{"compound": "Dy3CrS6", "space_group": "Pnnm", "method": "DFT-HSE06", "remark": "4f moments left out; the magnetic order is undecided", "magnetization M [μ_B/atom]": 0.3}
{"compound": "monoclinic Ga3AlP3Sb", "space_group": "Cm", "method": "GFN1-xTB (tight binding)", "volume [Å3/atom]": 23}
{"compound": "rhombohedral gold nickel telluride AuNiTe2", "space_group": "R-3m", "method": "DFT-HSE06", "DOS within ~0.2 eV of EF [states/eV per atom]": 0.487, "mean carrier speed at the Fermi energy [10⁵ m/s]": 7.252}
{"compound": "tetragonal Y3Ni2Au intermetallic", "space_group": "P4/mmm", "method": "DFT-HSE06", "min. optical phonon freq. at Γ (imag. as negative) [cm^-1]": 47.03}
{"compound": "Na2SbBr5", "space_group": "C2", "method": "r2SCAN+rVV10", "Sb 5s electron count per atom (filled states)": 1.9, "centroid of the occupied Sb 5s PDOS (E_VBM = 0) [eV]": -7.71, "Sb 5p electron count per atom (filled states)": 2.2, "Br 4p electron count per atom (filled states)": 5.5, "centroid of the occupied Br 4p PDOS (E_VBM = 0) [eV]": -1.88}
{"compound": "tetragonal BaAg2Sn2 intermetallic", "space_group": "P4/nmm", "method": "DFT-r2SCAN", "N(EF) with SOC [per eV per atom]": 0.46}
{"compound": "LaVF5", "space_group": "C2/c", "method": "r2SCAN+U", "electron DOS effective mass [m_0]": 44, "effective density of states in the conduction band at room temperature [cm^-3]": 7.2e+21, "separation between the lowest conduction band and the next one of the same spin [eV]": 0.00, "energy separation to the opposite-spin conduction band minimum [eV]": 0.00, "effective hole mass [m_0]": 7.2, "hole DOS effective mass [m_0]": 8.9}
{"compound": "monoclinic barium tin iridium oxide BaSnIr2O6", "space_group": "C2/m", "method": "DFT-HSE06", "dominant Raman peak frequency from the HSE06 hybrid functional [cm^-1]": 585, "absolute Raman efficiency of the dominant line above 50 cm⁻¹ at the HSE06 level [10⁻⁹ per cm and steradian]": 711.7, "HSE06-calculated total Raman efficiency S_tot for shifts above 50 cm⁻¹ without LO lines [10⁻⁹ per cm and steradian]": 939.2, "HSE06 area fraction of the strongest peak in the Raman spectrum [%]": 76, "HSE06 maximum zone-center phonon frequency without the non-analytical term correction [cm^-1]": 585}
{"compound": "monoclinic RbCdAsO4", "space_group": "P21/m", "method": "DFT-HSE06", "calculated energy gap [eV]": 4.3}
{"compound": "rhombohedral InSe", "method": "PET-MAD-S 1.6+D3(BJ) (machine-learned potential)", "volume [Å3/atom]": 29}
{"compound": "monoclinic C6H13NO4", "space_group": "P2/c", "method": "r2SCAN+rVV10", "energy separation between the two highest valence bands [eV]": 0.28}
{"compound": "RbCuF3", "space_group": "I4/mcm", "method": "DFT-r2SCAN", "volume [Å3/atom]": 14}
{"compound": "Sr2Bi", "space_group": "I4/mmm", "method": "r2SCAN + spin-orbit coupling", "remark": "The undoped crystal's own electrons and holes change the coefficient by 10 μV/K or more up to 10²⁰ per cm³ at 300 K, up to 10²¹ at 600 K and up to 10²¹ at 900 K, and the second set's often at heavier doping and lower temperature too. Those values, of which some even have their sign reversed, hang on the overlap, and on giving electrons and holes the same relaxation time. r2SCAN can close a real gap. HSE06 gives these bands no gap", "300 K conductivity-to-relaxation-time ratio (undoped) [×10¹⁸ per Ω m s]": 17, "600 K conductivity-to-relaxation-time ratio (undoped) [×10¹⁸ per Ω m s]": 21, "900 K conductivity-to-relaxation-time ratio (undoped) [×10¹⁸ per Ω m s]": 25}
{"compound": "monoclinic C6H24Br2N4O2", "space_group": "P21/c", "method": "r2SCAN+rVV10 shifted to the HSE06 gap", "direct absorption onset at α = 1 μm⁻¹ [eV]": 6.30, "calculated optical absorption onset relative to Eg [eV]": 0.27, "direct absorption onset at α = 10 μm⁻¹ [eV]": 6.82, "direct absorption coefficient at 589 nm [per μm]": 0.00, "theoretical maximum power conversion efficiency of a 0.5 μm thick solar cell from direct absorption [%]": 0.0}
{"compound": "monoclinic Ba8PdSn2 intermetallic", "space_group": "C2/m", "method": "DFT-r2SCAN", "mean net atomic charge of Ba from Bader analysis [e]": 0.82, "mean net atomic charge of Pd from Bader analysis [e]": -2.19, "mean net atomic charge of Sn from Bader analysis [e]": -2.20}
{"compound": "hexagonal mercury zinc selenide HgZnSe2", "space_group": "P63mc", "method": "DFT-PBEsol", "remark": "without LO-TO splitting", "highest optical phonon frequency at Γ [cm^-1]": 226}
{"compound": "orthorhombic silver bismuth oxide Ag2BiO3", "space_group": "Pnn2", "system": "Ag vacancy, Wyckoff 4c, x = 0.03, y = 0.25, z = 0", "method": "r2SCAN with HSE06 band edges", "charge-state transition level (0/−1) referenced to the VBM [eV]": 0.04, "charge-state transition level (0/−1) under the CBM [eV]": 1.55}
{"compound": "KHgRu2O8", "space_group": "P-1", "method": "DFT-r2SCAN", "volume [Å3/atom]": 16}
{"compound": "MgLaCuGa", "space_group": "F-43m", "method": "DFT (LDA)", "DOS within ~0.4 eV of EF [states/eV per atom]": 0.416}
{"compound": "rhombohedral magnesium manganese titanium oxide MgMnTi2O6", "space_group": "R3", "system": "for T = 300 K", "method": "r2SCAN+U", "lattice heat conductivity [W/m·K]": 8.3, "lattice contribution to thermal conductivity in the isotopically pure limit [W/m·K]": 8.3, "phonon thermal conductivity κph in grains of size 100 nm [W/m·K]": 5.1, "lattice contribution to the thermal diffusivity [mm²/s]": 2.8, "heat capacity at constant volume (Cv) [MJ/(m³ K)]": 2.94, "heat-capacity-weighted anharmonic linewidth (% of frequency)": 2.2}
{"compound": "AgZn6Al3", "space_group": "P-3m1", "method": "DFT-r2SCAN", "imaginary dielectric function ε2 (interband only) at 3 eV": 11, "imaginary dielectric function ε2 (interband only) at 5 eV": 1.8}
{"compound": "triclinic silver fluoride Ag5F7", "space_group": "P-1", "method": "DFT-r2SCAN", "hole effective mass mh* at 10° to the [101] axis [m_0]": 2.0, "hole effective mass mh* at 26° to the [1−1−1] axis [m_0]": 13}
{"compound": "monoclinic calcium yttrium molybdenum oxide CaYMo2O6", "space_group": "Pm", "method": "DFT-HSE06", "magnitude of the largest Mo magnetic moment within atomic spheres [μ_B]": 1.60}
{"compound": "half-Heusler TiIrSb", "method": "DFT-r2SCAN", "single-crystal elastic constant C11 [GPa]": 258, "single-crystal elastic constant C12 [GPa]": 129, "single-crystal elastic constant C44 [GPa]": 76.2}
{"compound": "CeNiSi", "space_group": "I41md", "method": "DFT-r2SCAN", "Si 3p electron count per atom (filled states)": 3.0, "DOS-weighted average of E − EF over occupied Si 3p states [eV]": -2.42}
{"compound": "orthorhombic magnesium rhodium silicide MgRhSi", "space_group": "Pnma", "method": "DFT-r2SCAN", "single-crystal elastic constant C11 [GPa]": 211, "single-crystal elastic constant C12 [GPa]": 70.3, "single-crystal elastic constant C13 [GPa]": 93.5, "single-crystal elastic constant C22 [GPa]": 233, "single-crystal elastic constant C23 [GPa]": 122, "single-crystal elastic constant C33 [GPa]": 237}
{"compound": "Ba2Pt4Zn3Ge", "space_group": "P-4m2", "method": "DFT-r2SCAN", "reflectivity (450 nm) [%]": 48, "reflectivity (550 nm) [%]": 53, "reflectivity (633 nm) [%]": 61, "reflectivity (650 nm) [%]": 61}
{"compound": "orthorhombic Ir2Rh4Al3Ga3 intermetallic", "space_group": "Pmmm", "method": "v2-sregTM", "remark": "doubtful: the average over energy may be far from the value at the Fermi level itself, and can even change the other way", "DOS within ~0.4 eV of EF [states/eV per atom]": 0.367}
{"compound": "orthorhombic titanium sulfide Ti2S", "space_group": "Pnnm", "method": "DFT-r2SCAN", "real part of the dielectric constant at a wavelength of 633 nm": -0.20, "imaginary relative permittivity (2nk) at 633 nm": 23}
{"compound": "monoclinic calcium copper rhodium oxide Ca2CuRh3O8", "space_group": "Cm", "system": "for T = 600 K", "method": "DFT-r2SCAN", "third-order anharmonic force in classically sampled thermal configurations as a percent of the harmonic force": 23, "percent of heat-carrying phonon scattering due to four-phonon processes": 10, "wave-like tunneling share of κL in percent": 8}
{"compound": "PrMg2Ni9", "space_group": "R-3m", "method": "DFT-r2SCAN", "μ_net without 4f moments [μB per formula unit]": 3.24, "magnetization excluding 4f moments [T]": 0.24, "percent spin polarization at the Fermi level excluding 4f moments": -51}
{"compound": "monoclinic Ni(NH3)2Cl2", "space_group": "C2/m", "method": "r2SCAN+U+rVV10", "distance to the convex hull [meV per atom]": 0.0, "density [g cm⁻³]": 2.39}